Calculated properties

Calculations on Pb2SSe in Amm2 with rev-vdW-DF2 yield a conventional cell volume of 218.8 Å³ and a number of atoms in the cell of 8.

With HSE, we obtain for K2SrNb5SbCl18 in P1, #1 a conventional cell volume of 766.0 Å³ and a number of atoms in the cell of 27.

With GGA-PBE, we obtain for B2 TiRu in Pm-3m, #221 a conventional cell volume (2 atoms) of 29.29 Å³.

Calculations on LiCuTe in F-43m, #216 with HSEsol yield a conventional cell volume of 235.9 Å³ and a number of atoms in the cell of 12.

With r²SCAN, we obtain for NbSi3C4 in P3m1, #156 a conventional cell volume of 90.39 Å³ and a number of atoms in the cell of 8.

With HSE, we obtain for CaHgO2 in R-3m, #166 a conventional cell volume (hexagonal axes, Z = 3) of 209.6 Å³.

With GGA-PBEsol, we obtain for ordered Mg0.75Zn0.25O in Pm, #6 a conventional cell volume of 190.1 Å³ and a number of atoms in the cell of 16.

With GGA-PBEsol, we obtain for rock salt LaS in Fm-3m, #225 a conventional cell volume (8 atoms) of 196.0 Å³.

Calculations on LiCoAs in P4/nmm, #129 with r²SCAN yield a conventional cell volume of 85.98 Å³ and a number of formula units Z of 2.

With EAM (force field), we obtain for TaPt8 in I4/mmm, #139 a conventional cell volume (18 atoms) of 276.5 Å³.

Calculations on NaCl-type InP with PET-OMat-S (machine-learned potential) yield a conventional cell volume of 169.8 Å³ and a number of atoms in the cell of 8.

Calculations on HfMnPt2 in I4/mmm, #139 with SevenNet-l3i5 (machine-learned potential) yield a conventional cell volume (8 atoms) of 131.1 Å³.

With mBEEF, we obtain for Sc6SiGeC2 in Fm-3m, #225 a conventional cell volume of 699.5 Å³ and a number of formula units Z of 4.

Calculations on fluorite-type LuH2 with r²SCAN yield a conventional cell volume of 124.4 Å³ and a number of formula units Z of 4.

Calculations on Nb7Ru in Im-3m, #229 with GGA-PBEsol yield a conventional cell volume (16 atoms) of 269.6 Å³.

Calculations on ScCu2InO4 in P-3m1, #164 with GGA-PBE yield a conventional cell volume of 110.2 Å³ and a number of formula units Z of 1.

Calculations on K4ZnP2 in R-3m, #166 with GGA-PBEsol yield a conventional cell volume (hexagonal axes, 21 atoms) of 699.4 Å³.

Calculations on C15 ScIr2 in Fd-3m, #227 with LAK yield a conventional cell volume of 406.6 Å³ and a number of atoms in the cell of 24.

With r2SCAN+U, we obtain for CaAgCoF6 in C2, #5 a conventional cell volume of 778.1 Å³, a number of atoms in the cell of 54 and a volume per atom of 14.41 Å³.

With optB88-vdW, we obtain for TiTaW2 in P4mm, #99 a conventional cell volume (4 atoms) of 66.46 Å³.

With r²SCAN, we obtain for Rb3TlLa2In2O8 in C2/m, #12 a conventional cell volume of 563.4 Å³ and a number of atoms in the cell of 32.

Calculations on SrMgB2O5 in P21/c, #14 with r²SCAN yield a conventional cell volume (36 atoms) of 405.0 Å³ and a volume per atom of 11.25 Å³.

Calculations on Sr16V12O39 in P1, #1 with r2SCAN+U yield a conventional cell volume of 836.2 Å³ and a number of atoms in the cell of 67.

With r²SCAN, we obtain for YbZnN in P4/nmm a conventional cell volume of 85.80 Å³ and a number of atoms in the cell of 6.